First-principles data

With HSE06, we obtain for Y$_6$ZnGe$_2$S$_{14}$ (P3) a calculated band gap of 3.0 eV.

With PET-OMat-S (machine-learned potential), we obtain for Li$_4$AgI$_5$ (R3m) a formation energy of -1.1 eV per atom.

Calculations on AgAu3Al2 (C2/m) with r2SCAN yield a field gradient Vzz (Ag) of -4.57 ×10²¹ V/m².

With HSE06+SOC, we obtain for n-type conduction in antimony selenide (R-3c) a Seebeck coefficient at 900 K (doping 1e+18 per cm³) of -28 μV/K, a Seebeck coefficient at 900 K (doping 1e+19 per cm³) of -151 μV/K, a Seebeck coefficient at 900 K (doping 1e+20 per cm³) of -268 μV/K and a Seebeck coefficient at 900 K (doping 1e+21 per cm³) of -108 μV/K.

With r2SCAN, we obtain for WCoNi$_2$ (I-4m2) an absorption of a small sphere in water (400 to 700 nm) of 6.6 μm²/μm³ and an absorption of a small sphere in water (700 to 1350 nm) of 3.2 μm²/μm³.

Calculations on ordered GeS$_{0.2}$Se$_{0.2}$Te$_{0.6}$ (Cm) (+2% biaxial strain in the (001) plane, other dimensions held) with PET-OMAD-S (machine-learned potential) yield an energy relative to the unstrained cell of 5.080 meV/atom and a mean in-plane stress, positive in tension of 1.638 GPa.

With r2SCAN, we obtain for ScPd$_{14}$Au (P4/mmm) a field gradient Vzz (Sc) of -0.91 ×10²¹ V/m², a field gradient's asymmetry (Sc) of 0.00, a quadrupole coupling size (Sc) of 4.82 MHz and a highest NQR line (Sc) of 1.03 MHz.

With r2SCAN, we obtain for MoSb$_{14}$O$_{24}$ (P1) a mean electron effective mass of 4.26 electron masses.